DFT results

Compound	Space group	Theory	Result
Au2Ga	P2_1/m	DFT-r2SCAN	EFG tensor eigenvalue Vzz for Ga -4.24 ×10²¹ V/m²; EFG asymmetry (Ga) 0.23; Ga NQCC (absolute value) 17.5 MHz; Ga NQR frequency ν_NQR (highest line) 8.85 MHz
Ca7Mg2N6	C2/m	DFT-r2SCAN	average volume per atom 16.2 Å³/atom